| compound | space group | system | functional | remark | highest zone-center phonon frequency [cm-1] |
|---|---|---|---|---|---|
| D022 TaPd3 | I4/mmm | +2.4% uniaxial strain along [100] | PET-MAD-S 1.6 (machine-learned potential) | without LO-TO splitting | 208 |
| La$_{3}$LuCu$_{4}$Sn$_{2}$ | No. 38 | - | PET-OMat-S (machine-learned potential) | without LO-TO splitting | 200 |
| BiInSe$_{3}$ | No. 160 | - | r2SCAN+D3(BJ) | without LO-TO splitting | 195 |
| CdSnSeTe | - | freestanding sheet, biaxial in-plane strain ε = -1% | r²SCAN | doubtful: the smearing may have much effect on the result; without LO-TO splitting | 176 |
| Sr$_{3}$Ga$_{2}$O$_{6}$ | No. 139 | - | r²SCAN | without LO-TO splitting | 652 |
| W2C3 | P63/mmc | - | r2SCAN+D3(BJ) | without LO-TO splitting | 738 |
| Ca$_{3}$In$_{3}$Sn$_{2}$ | No. 63 | - | PET-OMat-S (machine-learned potential) | without LO-TO splitting | 162 |
| YCl (yttrium monochloride) | No. 166 | - | PET-OMAD-S (machine-learned potential) | without LO-TO splitting | 265 |